DFT results

Compound & Space group & Theory & Intrinsic Seebeck coefficient along the a axis at 900 K [μV/K] & Intrinsic Seebeck coefficient along the c axis at 900 K [μV/K] \\
\hline
MgBeSi$_{2}$As$_{4}$ & I$\bar{4}$ & r2SCAN with spin–orbit coupling & -247 & -85 \\